Formula  Symmetry  Theory  First phononic band gap edge ratio from a machine-learned interatomic potential (upper/lower, 1 when there is no gap)  Zero-point energy from a machine-learned potential [meV per atom]  S_vib (298 K, MLIP) [J/(mol K)]
CuPtS2  P-4m2  PET-MAD, harmonic, on a structure that the potential relaxed and DFT didn't  1.4  42.1  116.0
PbW2O8  P2/c  a learned potential, harmonic, on a structure that the potential relaxed and DFT didn't  1.02  73.4  216
CuCo3O4  P42/mmc  PET-OMat, harmonic, on a structure that the potential relaxed and DFT didn't  1  54.2  188.0
RbInTe  Cmcm  a learned potential, harmonic, on a structure that the potential relaxed and DFT didn't  1  16.3  147.3